Calculated properties

crystal; symmetry; method; volume of the unit cell (hexagonal axes) [Å³]; number of formula units Z; volume per atom [Å³]
In3V2F9; #167; r2SCAN+U; 1409; 6; 16.77